When Si incorporated on the Al sublattice in monocalcium aluminate (space group P2₁/m) (site 2e at 0.84 0.25 0.89) is calculated with DD-RSH-CAM (remark: further charges may be stable), the (0/+) charge transition level above the VBM is 7.93 eV, the (0/+) charge transition level below the CBM is 0.84 eV, the (-/0) charge transition level above the VBM is 8.16 eV and the (-/0) charge transition level below the CBM is 0.61 eV.
When Sb incorporated on the Si site in glassy Si₃₃.₃₃O₆₆.₆₇ (at.%) (mean over sites) is calculated with r2SCAN meta-GGA (remark: the same calculation in HSE06 failed its lab check; a learned potential made the glass), the (0/+) charge transition level above the VBM is 1.81 eV, the (-/0) charge transition level above the VBM is 2.67 eV and the (-/+) charge transition level above the VBM is 2.24 eV.
When Si incorporated on the Hf sublattice in o-hafnium oxide (space group Pca2₁) is calculated with PBE0, the (0/+) charge transition level above the VBM is 1.36 eV, the (-/0) charge transition level above the VBM is 5.35 eV and the (2-/-) charge transition level above the VBM is 5.46 eV.
When an O interstitial in calcium tetraborate (space group Pmn2₁) is calculated with HSE06 hybrid DFT, the (0/+) charge transition level above the VBM is 1.29 eV, the (0/+) charge transition level below the CBM is 7.30 eV, the (-/0) charge transition level above the VBM is 4.28 eV, the (-/0) charge transition level below the CBM is 4.30 eV, the (2-/-) charge transition level above the VBM is 4.37 eV and the (2-/-) charge transition level below the CBM is 4.22 eV.
We ran r²SCAN with HSE06 band edges on Hg vacancy in HgBeS2 (space group Pna21) (remark: further charges may be stable) and found that its (-/2+) charge transition level above the VBM is 0.78 eV, its (-/2+) charge transition level below the CBM is 1.80 eV, its (2-/-) charge transition level above the VBM is 0.79 eV and its (2-/-) charge transition level below the CBM is 1.78 eV.
We ran r2SCAN meta-GGA on Ti on Sc's site in amorphous Sc2O3 (mean over sites) (remark: the same calculation in HSE06 failed its lab check; a learned potential made the glass) and found that its (0/+) charge transition level above the VBM is 3.16 eV and its (-/0) charge transition level above the VBM is 4.01 eV.
When the H interstitial in Ca₂Ti₃O₈ (space group C2/m) is calculated with DD-RSH-CAM (remark: further charges may be stable), the (0/+) charge transition level above the VBM is 4.47 eV and the (0/+) charge transition level below the CBM is 1.38 eV.
We ran DD-RSH-CAM on a Be interstitial in HgBeSe₂ (space group Pna2₁) (remark: further charges may be stable) and found that its (+/2+) charge transition level above the VBM is 1.79 eV, its (+/2+) charge transition level below the CBM is 0.45 eV, its (0/+) charge transition level above the VBM is 1.86 eV and its (0/+) charge transition level below the CBM is 0.38 eV.
When a Bi-on-Ac antisite defect in Rb₃Ac₂BiS₆ (space group C2/m) is calculated with HSE06 hybrid DFT, the (4-/0) charge transition level above the VBM is 2.96 eV and the (4-/0) charge transition level below the CBM is 0.80 eV.
We ran HSE06 hybrid DFT on O incorporated on the Te sublattice in barium telluride (space group P6₃/mmc) and found that its (0/2+) charge transition level above the VBM is 0.27 eV and its (0/2+) charge transition level below the CBM is 1.74 eV.
We ran HSE06 hybrid DFT on Er on Ba's site in Ba3Zr2O7 (space group I4/mmm) (site 4e at 0 0 0.19) (remark: 4f levels left out) and found that its (0/+) charge transition level above the VBM is 4.68 eV and its (0/+) charge transition level below the CBM is 0.00 eV.
When a Ba monovacancy in barium zinc fluoride (space group Cmc2₁) is calculated with r²SCAN with HSE06 band edges (remark: further charges may be stable), the (2-/-) charge transition level above the VBM is 2.23 eV and the (2-/-) charge transition level below the CBM is 4.90 eV.
Measurements on SiC (4H, P63mc) find a defect level above the valence band of 1.4 eV (for V, donor). Measurements on SiC (6H, P63mc) find a defect level below the conduction band of 1.48 eV (single crystal, for V, deep donor, V4+ (3d1)), a defect level above the valence band of 2.4 eV (for V, acceptor) and a defect level below the conduction band of 0.7 eV (for V, acceptor, V3 centre, DLTS). When V on Si's site in 10H-SiC (space group P3m1) (site 1c at 2/3 1/3 0.7) is calculated with r²SCAN with HSE06 band edges, the (0/+) charge transition level above the VBM is 1.50 eV, the (0/+) charge transition level below the CBM is 1.40 eV, the (-/0) charge transition level above the VBM is 2.40 eV and the (-/0) charge transition level below the CBM is 0.50 eV.
When Er incorporated on the Zn sublattice in Mg₃ZnSe₄ (space group P4̄3m) is calculated with r²SCAN+rVV10 with HSE06 band edges (remark: 4f levels left out), the (0/+) charge transition level above the VBM is 3.20 eV and the (0/+) charge transition level below the CBM is 0.05 eV.
We ran HSE06 hybrid DFT on C incorporated on the N sublattice in NaLiB₂N₂H₁₀ (space group P1̄) (site 2i at 0.49 0.22 0.12) and found that its (0/+) charge transition level above the VBM is 3.48 eV, its (0/+) charge transition level below the CBM is 2.09 eV, its (-/0) charge transition level above the VBM is 3.69 eV and its (-/0) charge transition level below the CBM is 1.87 eV.
We ran HSE06 hybrid DFT on a Hg monovacancy in Hg₂ZnS₃ (space group Cmc2₁) (remark: further charges may be stable) and found that its (2+/4+) charge transition level above the VBM is 0.38 eV, its (2+/4+) charge transition level below the CBM is 0.88 eV, its (2-/2+) charge transition level above the VBM is 0.70 eV and its (2-/2+) charge transition level below the CBM is 0.56 eV.
When a S-on-Bi antisite defect in BiIn₃S₄ (space group Cc) is calculated with r²SCAN+rVV10 with HSE06 band edges, the (-/+) charge transition level above the VBM is 0.98 eV and the (-/+) charge transition level below the CBM is 0.22 eV.
When an O monovacancy in BaZn(CO₃)F₂ (space group P6₃/m) is calculated with DD-RSH-CAM (remark: further charges may be stable), the (0/2+) charge transition level above the VBM is 4.82 eV, the (0/2+) charge transition level below the CBM is 5.06 eV, the (-/0) charge transition level above the VBM is 8.27 eV, the (-/0) charge transition level below the CBM is 1.61 eV, the (2-/-) charge transition level above the VBM is 8.99 eV and the (2-/-) charge transition level below the CBM is 0.89 eV.
We ran r²SCAN with HSE06 band edges on Zr incorporated on the La sublattice in rubidium lanthanum tungstate (space group C2/m) (remark: further charges may be stable) and found that its (0/+) charge transition level above the VBM is 4.34 eV and its (-/0) charge transition level above the VBM is 4.45 eV.
We ran r²SCAN with HSE06 band edges on a N monovacancy in Ca₄MgSi₂N₆ (space group Fddd) (site 16f at 0.12 0.49 0.12) and found that its (2+/3+) charge transition level above the VBM is 0.30 eV, its (2+/3+) charge transition level below the CBM is 3.34 eV, its (+/2+) charge transition level above the VBM is 0.67 eV, its (+/2+) charge transition level below the CBM is 2.98 eV, its (0/+) charge transition level above the VBM is 2.66 eV and its (0/+) charge transition level below the CBM is 0.98 eV.
We ran HSE06 hybrid DFT on an O interstitial in indium gallium zinc oxide (space group R3m) and found that its (0/+) charge transition level above the VBM is 1.10 eV, its (0/+) charge transition level below the CBM is 1.93 eV, its (2-/0) charge transition level above the VBM is 2.69 eV and its (2-/0) charge transition level below the CBM is 0.33 eV.
When Ca incorporated on the Y sublattice next to Si incorporated on the Y sublattice in C-type yttrium oxide is calculated with PBE0, the (0/+) charge transition level above the VBM is 1.44 eV and the (2-/0) charge transition level above the VBM is 5.37 eV.
We ran r²SCAN with HSE06 band edges on a Cd monovacancy in HgCd₂O₃ (space group R3̄m) (remark: further charges may be stable) and found that its (-/2+) charge transition level above the VBM is 0.57 eV, its (-/2+) charge transition level below the CBM is 0.75 eV, its (2-/-) charge transition level above the VBM is 0.73 eV and its (2-/-) charge transition level below the CBM is 0.58 eV.
We ran r²SCAN with HSE06 band edges on an O monovacancy in ε-bismuth oxide (site 4c at 0.25 0.25 0.49) (remark: further charges may be stable) and found that its (0/2+) charge transition level above the VBM is 2.49 eV, its (0/2+) charge transition level below the CBM is 0.78 eV, its (2-/0) charge transition level above the VBM is 3.15 eV and its (2-/0) charge transition level below the CBM is 0.12 eV.
We ran r²SCAN with HSE06 band edges on an O interstitial in hafnium titanate (space group P2/c) (remark: further charges may be stable) and found that its (0/2+) charge transition level above the VBM is 0.90 eV, its (0/2+) charge transition level below the CBM is 3.93 eV, its (2-/0) charge transition level above the VBM is 2.18 eV and its (2-/0) charge transition level below the CBM is 2.65 eV.
We ran HSE06 hybrid DFT on N incorporated on the O sublattice in α-Ga₄GeO₈ (site 4i at 0.11 0 0.7) and found that its (0/+) charge transition level above the VBM is 0.83 eV, its (0/+) charge transition level below the CBM is 3.43 eV, its (-/0) charge transition level above the VBM is 2.65 eV and its (-/0) charge transition level below the CBM is 1.62 eV.
We ran PBE0 on Hf incorporated on the Zr sublattice next to a Zr monovacancy in monoclinic zirconia (space group P2₁/c) (remark: the host may rearrange around Hf_Zr–v_Zr(0); the host may rearrange around Hf_Zr–v_Zr(-1); Hf_Zr–v_Zr can rearrange into a lower defect) and found that its (-/0) charge transition level above the VBM is 2.33 eV.
We ran DD-RSH-CAM on Ru incorporated on the Ta sublattice in orthorhombic tantalum(V) nitride (site 8f at 0 0.13 0.56) and found that its (-/0) charge transition level above the VBM is 1.16 eV and its (-/0) charge transition level below the CBM is 1.20 eV.
When Br incorporated on the S sublattice in Sr₂P₂S₆ (space group P2₁/c) (site 4e at 0.36 0.5 0.26) is calculated with DD-RSH-CAM (remark: further charges may be stable), the (-/+) charge transition level above the VBM is 2.63 eV and the (-/+) charge transition level below the CBM is 2.47 eV.
When C incorporated on the N sublattice in γ-silicon nitride (space group Fd3̄m) is calculated with r²SCAN with HSE06 band edges, the (-/0) charge transition level above the VBM is 1.85 eV and the (-/0) charge transition level below the CBM is 2.90 eV.
We ran HSE06 hybrid DFT on a vanadium monovacancy in epsilon-silver vanadium oxide (space group C2/m) (site 4i at 0.15 0 0.15) (remark: further charges may be stable) and found that its (-/+) charge transition level above the VBM is 0.21 eV and its (-/+) charge transition level below the CBM is 1.68 eV.
We ran DD-RSH-CAM on a F monovacancy in beta-yttrium fluorosulfide (site 2d at 1/3 2/3 0.75) (remark: The perfect crystal gains by a distortion that a defect or a carrier set off in another calculation, so it is probably unstable at 0 K, and these numbers are for the undistorted form) and found that its (0/+) charge transition level above the VBM is 4.37 eV and its (0/+) charge transition level below the CBM is 0.05 eV.